First-principles data

Task: estimate the PET-OMat-S (machine-learned potential) result for tetragonal HfZrNb2V4Ge4 (I4mm).
Answer: cell volume V 388.4 Å³ and number of formula units Z 2

Q: What does r2SCAN+rVV10 give for trigonal HfMoVTe6 (P3m1)?
A: The cell volume V is 244.2 Å³ and the number of formula units Z is 1.

Q: What does DFT (r2SCAN) give for tetragonal ScV2N (P4/nmm)?
A: The cell volume V is 405.4 Å³ and the number of formula units Z is 8.

Task: estimate the DFT (r2SCAN) result for CaRh3C (Pm-3m).
Answer: cell volume V (5 atoms) 70.60 Å³

Task: estimate the hybrid DFT (HSE06) result for cubic VIrGe (F-43m).
Answer: cell volume V 193.2 Å³, number of atoms in the cell 12 and volume per atom 16.10 Å³

Task: estimate the optB86b-vdW result for TiTe3 (P21/m).
Answer: cell volume V 214.8 Å³ and number of atoms in the cell 8

Task: estimate the DFT (r2SCAN) result for orthorhombic YScRhPd (Imm2).
Answer: cell volume V (Z = 2) 151.6 Å³

Task: estimate the DFT (r2SCAN) result for trigonal Sn3Ge2 (P-3).
Answer: cell volume V 2418 Å³, number of atoms in the cell 80 and volume per atom 30.22 Å³

Q: What does DFT (r2SCAN) give for trigonal BaTiV2O8 (P-3m1)?
A: The cell volume V (Z = 1) is 186.8 Å³.

Q: What does r2SCAN+rVV10 give for Au2SiTe3 (Cc)?
A: The cell volume V (Z = 4) is 668.2 Å³.

Q: What does rev-vdW-DF2 give for orthorhombic PbSnS2 (Pmc21)?
A: The cell volume V (Z = 2) is 203.3 Å³.

Q: What does SevenNet-0 (machine-learned potential) give for tetragonal HfTi2Si2 (I4/mmm)?
A: The cell volume V is 166.4 Å³ and the number of atoms in the cell is 10.